Calculated properties

When silver vanadium trioxide in R3c, No. 161 is calculated with r2SCAN meta-GGA, the unit cell volume (hexagonal axes, Z = 6) is 335.4 Å³. We ran HISS+SOC on Pb2ZnSe3 in P-3m1, No. 164 and found that its conventional cell volume is 151.5 Å³, its number of formula units Z is 1 and its volume per atom is 25.25 Å³. We ran r2SCAN meta-GGA on Pd6VSc in P4/mmm, No. 123 and found that its unit cell volume is 120.7 Å³ and its number of atoms in the cell is 8. When LaCa3Si8 in P-4m2, No. 115 is calculated with r2SCAN meta-GGA, the unit cell volume (12 atoms) is 251.3 Å³.